formula & symmetry & case & functional & result \\
\hline
Ba4FeIrO8 & Cmmm & - & time-dependent r2SCAN & main peak of electron energy loss by TDDFT 28.1 eV \\
TiGe2O6 & C2/c & self-trapped hole & r²SCAN & trapping energy 0.80 eV; level above valence band 2.44 eV; distortion energy 1.56 eV; hopping barrier 0.36 eV \\
AuCu2VSe4 & P-42m & - & HISS+SOC & calculated smallest direct gap 1.968 eV; hole mass (harmonic mean over directions) 0.497 m_e; shear modulus (Hill average) 18.91 GPa; Young's modulus (Hill average) 47.70 GPa; elastic constant C11 64.10 GPa; elastic constant C12 14.36 GPa \\
Mo₂Te₃Se & P3m1, trigonal & - & HSE06+D3 & calculated least direct gap 1.40 eV; calculated band gap with spin-orbit coupling 0.76 eV; density 8.29 g/cm³; energy above competing phases 19 meV/atom \\